{"formula": "orthorhombic CSi₇", "sg": "Pmm2", "case": "ε_[010] = -1.2%, uniaxial", "xc": "r2SCAN meta-GGA", "frequency of the lowest Γ-point optical mode (negative values denote imaginary frequencies) [cm^-1]": 137.0}
{"formula": "tetragonal CrGeNbO₆", "sg": "P4₂nm", "xc": "r²SCAN with spin–orbit coupling", "MAE/V [MJ/m³]": -0.11, "magnetocrystalline anisotropy energy [meV per magnetic atom]": -0.066}
{"formula": "orthorhombic Br₃CuRb₂", "sg": "Pnma", "xc": "r²SCAN+rVV10", "mean Rb Bader volume [Å^3]": 27.6, "mean Cu Bader volume [Å^3]": 16.2, "mean Br Bader volume [Å^3]": 39.0}
{"formula": "cubic CoMnRhSi", "sg": "F4̄3m", "case": "Ga-on-Co substitution (Ga(Co)), 1 of 8 replaced", "xc": "DFT (PBEsol)", "remark": "doubtful", "energy of substitution [eV]": 1.70}
{"formula": "cubic BaO₃V", "xc": "HSE06 hybrid DFT", "maximum magnitude of the atomic-sphere moment μ(V) [μ_B]": 0.83}
{"formula": "triclinic C₁₂H₁₀Cl₂N₆O₈", "sg": "P1̄", "xc": "r²SCAN+rVV10", "main component V_zz of the EFG tensor at Cl [×10²¹ V/m²]": 0.63, "Cl-site field-gradient asymmetry parameter": 0.40, "unsigned quadrupole coupling constant (QCC) of Cl [MHz]": 1.24, "highest Cl NQR frequency [MHz]": 0.635}
{"formula": "orthorhombic LaPtSr", "sg": "Pnma", "xc": "r²SCAN+rVV10", "formation energy from the elements [eV per atom]": -0.77}
{"formula": "β-LiSn", "xc": "r2SCAN meta-GGA", "superconducting pairing gap [meV]": 0.068, "London magnetic penetration depth [nm]": 49, "coherence length [nm]": 1900, "electronic heat capacity coefficient renormalised by electron-phonon coupling [mJ/(K² mol of formula units)]": 1.6, "D(E_F) including both spins [per eV per atom]": 0.23, "free-carrier plasma frequency [eV]": 4.9}
{"formula": "Rb2TeCl4Br2", "sg": "I4/mmm", "xc": "vdW-DF3-opt1", "formation energy from the elements [eV per atom]": -1.44}
{"formula": "hexagonal gadolinium scandium oxide", "sg": "P6₃/mmc", "xc": "r2SCAN meta-GGA", "remark": "has imaginary modes", "largest imaginary phonon frequency [cm^-1]": -69, "ω_max [cm^-1]": 696}
{"formula": "BaZnO2", "sg": "Cmcm", "case": "electrons", "xc": "r²SCAN with spin–orbit coupling", "(S²σ/τ)_max at T = 600 K subject to abs(S) ≥ 100 μV/K [×10¹⁰ W/(m K² s)]": 6.8, "(S²σ/τ)_max at T = 900 K subject to abs(S) ≥ 100 μV/K [×10¹⁰ W/(m K² s)]": 13}
{"formula": "orthorhombic AuF₄", "sg": "Fdd2", "xc": "r²SCAN and HSE06", "clamped-ion dielectric permittivity ε(∞)": 3.92, "ionic contribution to the dielectric constant": 1.40, "n": 1.98, "double refraction": 0.410, "below-bandgap Fresnel reflectance": 0.108, "electronic polarisability [Å³ per formula unit]": 8.18}
{"formula": "monoclinic calcium metaborate", "sg": "P2₁/c", "xc": "a learned potential, harmonic, on a structure that the potential relaxed and DFT didn't", "lowest Γ-point optical phonon frequency from a machine-learned potential (negative if imaginary) [cm^-1]": 84, "ML-potential frequency of the top Gamma-point phonon excluding the LO shift [cm^-1]": 1187, "lowest phonon frequency at cell-doubling wavevectors from a machine-learning potential (negative if imaginary) [cm^-1]": 82, "imaginary soft-mode frequency from an ML potential (most negative value, 0 if none) [cm^-1]": 0, "highest phonon frequency from a machine-learned interatomic potential [cm^-1]": 1247, "MLIP-predicted mean phonon wavenumber [cm^-1]": 607}
{"formula": "monoclinic K₃O₃SeV", "sg": "P2₁/m", "xc": "r2SCAN meta-GGA", "distance to the convex hull [meV atom⁻¹]": 0.0, "cohesive energy [eV per atom]": 4.43, "density [g/cm^3]": 2.79}
{"formula": "orthorhombic Ca₂GaS₅Sc", "sg": "Cmc2₁", "case": "holes in the valence band", "xc": "HSE06 with spin–orbit coupling", "300 K Seebeck coefficient when doped to 1e+18 carriers per cubic centimeter [μV/K]": 502, "300 K Seebeck coefficient when doped to 1e+19 carriers per cubic centimeter [μV/K]": 310, "300 K Seebeck coefficient when doped to 1e+20 carriers per cubic centimeter [μV/K]": 161, "300 K Seebeck coefficient when doped to 1e+21 carriers per cubic centimeter [μV/K]": 60}
{"formula": "Cs2LiGeBr5", "sg": "Cmc21", "xc": "r²SCAN+rVV10", "unsigned quadrupole coupling constant (QCC) of Ge [MHz]": 29.2, "highest Ge NQR frequency [MHz]": 4.84}